LiCdBO3 [P-6] by DFT-r2SCAN → largest Pockels coefficient 1.40 pm/V, largest n3r 8.10 pm/V, largest n3r over the permittivity along the field 1.12 pm/V
glassy GeTeSeS (atomic ratio Ge:Te:Se:S = 28:45:10:17) by r²SCAN+rVV10 (remark: a learned potential made the glass) → density 4.69 g/cm³
MgCdGe2As4 [I-4], n-type carriers by HSE06 with spin–orbit coupling → Seebeck coefficient at 900 K (doping 1e+18 per cm³) -350 μV/K, Seebeck coefficient at 900 K (doping 1e+19 per cm³) -187 μV/K, Seebeck coefficient at 900 K (doping 1e+20 per cm³) -148 μV/K
Y4C7 [P21/c] by DFT-r2SCAN → elastic constant (C46) 13.0 GPa
LiAg3Ru2O6 [C2/m], Al incorporated on the Ru sublattice, 1/6 substitution by DFT-PBEsol → spin polarisation near the Fermi level -27.37 %
SrGeN2 [P21/c] by DFT-r2SCAN → computed least direct gap 3.28 eV
InPO4 [Pnma], hole carriers by HSE06 with spin–orbit coupling → highest power factor over relaxation time (300 K) 18 ×10¹⁰ W/(m K² s), highest power factor over relaxation time (600 K) 34 ×10¹⁰ W/(m K² s), highest power factor over relaxation time (900 K) 38 ×10¹⁰ W/(m K² s)
ScRu2Ge [P4/mmm] by DFT-r2SCAN (remark: metallic, and in good metals electrons carry most of the heat) → bulk over shear modulus 2.28, longitudinal sound speed 5.89 km/s, transverse sound speed 3.10 km/s, mean sound speed 3.47 km/s, Debye temperature 423 K, minimum lattice thermal conductivity 1.1 W/(m K)
Bi2Sb2Ga2Te9 [C2/m], freestanding sheet, 2 layers thick by r²SCAN+rVV10 → cleavage energy 0.31 J/m²
Nb6PdAu [Cmmm] by DFT-r2SCAN → plasma frequency 4.66 eV, rms Fermi velocity 4.14 ×10⁵ m/s, resistivity times mean free path 10.3 ×10⁻¹⁶ Ω m², lowest plasma frequency 4.55 eV, highest plasma frequency 4.73 eV, resistivity times mean free path along best axis 10.1 ×10⁻¹⁶ Ω m²
AgGe2SiP4 [Fmm2] by DFT-r2SCAN → nearest neighbours (Si–P) 2.25 Å, nearest neighbours (Ge–P) 2.38 Å, nearest neighbours (Ag–P) 2.45 Å
La6Si2AsTe3 [C2/m] by r²SCAN+rVV10 → states at the Fermi level per eV per atom of its element (La 5d) 0.36, states at the Fermi level per eV per atom of its element (La 4f) 0.040, states at the Fermi level per eV per atom of its element (Si 3p) 0.10, states at the Fermi level per eV per atom of its element (As 4s) 0.001, states at the Fermi level per eV per atom of its element (As 4p) 0.043, states at the Fermi level per eV per atom of its element (Te 5s) 0.001
ZrSnTe4 [Imm2] by r²SCAN+rVV10 → density 6.550 g/cm³, mean distance to the nearest neighbour 2.927 Å, lattice constant a 4.036 Å, lattice constant b 6.035 Å, lattice constant c 15.00 Å, mean distance from the Te site to its first shell of neighbours 3.021 Å
C26H22CuN4O10 [P-1] by r²SCAN+rVV10 → effective density of valence states at 300 K 4.5e+20 per cm³, distance to the next valence band of its spin 1.09 eV, distance to the valence top of the other spin 0.28 eV
HgIn6Te4 [P-1] by r²SCAN+rVV10 → states at Fermi level with spin-orbit coupling 0.31 per eV per atom
KYbSiS4 [P21] by DFT-r2SCAN → mean phonon frequency 216 cm-1, Debye temperature of the mean phonon frequency 415 K, widest phonon gap 120 cm-1, zero point energy 40.2 meV/atom, isochoric specific heat at 298 K 0.421 J/(g K)